Formula & Symmetry & Theory & Result \\
\hline
BaPtSnGe2 & I4mm & LDA & cell volume V (10 atoms) 223.8 Å³ \\
Cs$_{2}$Sn$_{2}$Cl$_{3}$Br$_{3}$ & P$\bar{4}$m2 & PET-OMAD-S (machine-learned potential) & conventional cell volume 358.4 Å³; number of formula units Z 1 \\
BaCa$_{3}$Ni$_{6}$Cu$_{2}$ & R3m & MACE-MPA-0 (machine-learned potential) & unit cell volume (hexagonal axes, 36 atoms) 604.5 Å³ \\
C$_{51}$O & R3 & HSEsol & cell volume V (hexagonal axes) 868.9 Å³; number of atoms in the cell 156 \\